Computed values

As2 B2 Ga1 Sb1 (Imm2, No. 44)
functional: DFT (r2SCAN)
cell volume: 214.4 Å³
number of atoms in the cell: 12

HfGe (Pnma)
functional: DFT (r2SCAN)
cell volume: 144.9 Å³
number of atoms in the cell: 8

Ga1 O5 Sr2 V1 (Ima2, No. 46)
functional: PBE+U
cell volume (Z = 4): 504.4 Å³
volume per atom: 14.01 Å³

Ni3 Sc1 (Pmmn, No. 59)
functional: DFT (r2SCAN)
cell volume: 102.2 Å³
number of atoms in the cell: 8
volume per atom: 12.78 Å³

Ag1 Mg4 Rh1 (P4/mmm, No. 123)
functional: PET-OMAD-S (machine-learned potential)
cell volume: 106.3 Å³
number of atoms in the cell: 6
volume per atom: 17.72 Å³

thortveitite-type cadmium pyrovanadate
functional: DFT (PBEsol)
cell volume: 309.0 Å³
number of atoms in the cell: 22

O8 Ti1 V3 (Cm, No. 8)
functional: PET-OMat-S (machine-learned potential)
cell volume (Z = 2): 289.4 Å³
volume per atom: 12.06 Å³

antimony selenide iodide (SbSeI) (Pnma, No. 62)
functional: optB86b-vdW
cell volume: 380.3 Å³
number of formula units Z: 4

Ge8 Hf5 Sc3 Se24 Y1 (Cm, No. 8)
functional: DFT (r2SCAN)
cell volume: 2137 Å³
number of formula units Z: 2

HfZrCu2Si4 (P4mm)
functional: DFT (PBE)
cell volume (8 atoms): 123.3 Å³

As3 Li1 Mn4 (I-4m2, No. 119)
functional: DFT (r2SCAN)
cell volume (Z = 2): 326.9 Å³
volume per atom: 20.43 Å³

Ge1 Ni2 Si3 Y4 (Cm, No. 8)
functional: PET-OMat-S (machine-learned potential)
cell volume: 385.1 Å³
number of formula units Z: 2

Al2 P3 Sc1 (P-6m2, No. 187)
functional: DFT (PBE)
cell volume: 102.9 Å³
number of atoms in the cell: 6

K1 Nd1 Se2 (R-3m, No. 166)
functional: DFT (r2SCAN)
cell volume (hexagonal axes, Z = 3): 371.4 Å³

NaRbTeSe (P3m1)
functional: WC
cell volume (4 atoms): 146.8 Å³

H5 K2 Sc1 (P4/mmm, No. 123)
functional: MS2
cell volume (8 atoms): 155.7 Å³